First-principles data

## LiNbCl6 (R-3), V_Cl defect, Δμ at the growth limit of lowest defect ΔHf
r2SCAN+rVV10 with HSE06 band edges results
remark: further charges may be stable; The perfect crystal gains by a distortion that a defect or a carrier set off in another calculation, so it is probably unstable at 0 K, and these numbers are for the undistorted form
E_form at the VBM (q = +1): -1.62 eV
E_form at the VBM (q = 0): 0.69 eV

## CrReO4 (C2/m)
r2SCAN+U results
vibrational Helmholtz energy A_vib at 50 K: 78 meV/atom
vibrational Helmholtz energy A_vib at 100 K: 77 meV/atom
vibrational Helmholtz energy A_vib at 200 K: 71 meV/atom
vibrational Helmholtz energy A_vib at 298 K: 59 meV/atom
vibrational Helmholtz energy A_vib at 600 K: -12 meV/atom
vibrational Helmholtz energy A_vib at 1000 K: -161 meV/atom

## Li3TbSc2Se6 (C2/m)
r2SCAN shifted to the HSE06 gap results
n(0): 2.57
ε_inf: 6.59
589 nm refractive index: 2.80
birefringence Δn at long wavelengths: 0.154
birefringence at 589 nm: 0.237
direct optical absorption onset E_onset at 1 μm⁻¹: 3.03 eV

## AgSn3Se6 (R3)
r2SCAN+rVV10 results
stiffness matrix element C15: 0.7 GPa